Calculated properties

We ran r2SCAN+rVV10 on AuAt (C2/m) and found that its unit-cell volume is 288.6 Å³ and its number of atoms in the cell is 8.
We ran r2SCAN+D4 on smirnite (Bi$_2$O$_2$(TeO$_3$)) and found that its volume of the conventional unit cell (Z = 8) is 1052 Å³.
When Cs7SiAs7S15 (P1) is calculated with r2SCAN+rVV10, the volume of the unit cell (Z = 1) is 945.6 Å³.
We ran PBEsol on HfTiB$_2$ (P4/mmm, No. 123) and found that its unit-cell volume is 50.38 Å³ and its number of formula units Z is 1.
We ran SevenNet-0 (machine-learned potential) on Au (Fm-3m) and found that its volume of the unit cell is 72.58 Å³ and its number of atoms in the cell is 4.
We ran PBEsol on TiCoGe (P-62m) and found that its cell volume is 119.4 Å³ and its number of formula units Z is 3.
We ran r2SCAN on Sn$_2$CdTe$_3$ (C2/c, No. 15) and found that its conventional cell volume is 740.6 Å³ and its number of formula units Z is 4.
We ran PBE on Pb$_4$SSe$_2$Te (P3m1, No. 156) and found that its unit cell volume is 312.0 Å³ and its number of atoms in the cell is 8.
We ran SevenNet-l3i5 (machine-learned potential) on ZnVGe (P4/nmm, No. 129) and found that its cell volume is 91.35 Å³ and its number of atoms in the cell is 6.
When ordered NaI$_{0.5}$Br$_{0.5}$ (P4/mmm, No. 123) is calculated with PET-OMAD-S (machine-learned potential), the unit cell volume (4 atoms) is 118.8 Å³.
When Sr2CrNbO6 (Fm-3m) is calculated with r2SCAN+U, the cell volume V is 490.8 Å³ and the number of formula units Z is 4.
We ran r2SCAN on Hf$_8$MnB$_{18}$ (R$\bar{3}$m, No. 166) and found that its conventional cell volume (hexagonal axes, 81 atoms) is 792.2 Å³ and its volume per atom is 9.780 Å³.